Computed values

Q: What does WC give for CsK2P (Fm-3m) (remark: without LO-TO splitting)?
A: The top zone-centre optical mode is 123 cm⁻¹.

Q: What does r²SCAN give for Mn3FeGeSb (Pmm2)?
A: The density is 6.99 g/cc, the crystal binding energy relative to isolated atoms is 3.58 eV per atom and the density of states at the Fermi level is 0.457 per eV per atom.

Task: estimate the r²SCAN+U result for Ca2MnGeO6 (P2_1/c).
Answer: volume 10.4 Å³ per atom

Q: What does a learned potential, quasi-harmonic to first order, on a structure that the potential relaxed and DFT didn't give for KCaAsO3 (P2_13)?
A: The direction-averaged linear CTE at room temperature (MLIP) is 21.7 ppm/°C, the average Grüneisen parameter at room temperature from a machine-learning potential is 1.40, the thermal pressure coefficient at room temperature from a machine-learning potential is 2.66 MPa/K, the linear thermal expansion coefficient along the a axis at room temperature from a machine-learning potential is 21.7 ppm/°C, the coefficient of thermal expansion in the b direction at room temperature calculated with a machine learning interatomic potential is 21.7 ppm/°C and the MLIP-predicted c-axis CTE at room temperature is 21.7 ppm/°C.

Q: What does PET-OMat-S (machine-learned potential) give for C15 ZrMo2 (+2.4% biaxial strain in the (001) plane)?
A: The ΔE vs. the undeformed cell is 13.84 meV/atom and the mean biaxial stress (tension positive) is 4.909 GPa.

Task: estimate the BLYP result for ScInGaN3 (P3m1) (+2.25% biaxial strain in the (0001) plane, other dimensions held).
Answer: ΔE vs. the undeformed cell 14.98 meV/atom and mean biaxial stress (tension positive) 8.346 GPa

Q: What does WC give for RhCuAl2 (P4/mmm)?
A: The average DOS within approximately ±0.2 eV of the Fermi level is 0.292 states/eV per atom and the average Fermi velocity is 7.413 10⁵ m/s.

Task: estimate the r²SCAN result for Ba3Si2O4Te3 (R3m).
Answer: ΔEf -2.42 eV per atom

Q: What does GGA-PBE give for WSi2Ru (Fm-3m)?
A: The softest optical mode frequency at q = 0 (negative if unstable) is 105.6 cm⁻¹.

Task: estimate the HSE06 result for K2Ge3O7 (C2/c).
Answer: calculated lowest direct bandgap 4.44 eV

Task: estimate the r²SCAN result for K2Mn7S8 (C2).
Answer: density 2.74 g/cc, formation energy ΔEcp relative to the most competing phases 45 meV/atom and crystal binding energy relative to isolated atoms 3.99 eV per atom

Q: What does r²SCAN+rVV10 with independent particles and HSE06's gap, at long wavelengths give for Bi2O2(SeO3) (Cc) (gap: HSE06, wavelength: 589, thickness: 500)?
A: The index of refraction n(λ → ∞) at the independent-particle level is 2.32 and the long-wavelength birefringence in the independent-particle approximation is 0.038.